Computed values

Q: What does r2SCAN meta-GGA give for TiGa₂O₅ in P2₁, No. 4?
A: The spontaneous polarization P_s is 22.0 μC/cm2, the ferroelectric switching barrier (upper bound) is 21.0 meV/atom, the upper limit on the depth of the polar energy well is 21.0 meV/atom, the upper limit on the intrinsic ferroelectric switching field E_sw is 30.5 MV/cm and the total-energy difference E(nonpolar reference) − E(polar) is 21.0 meV/atom.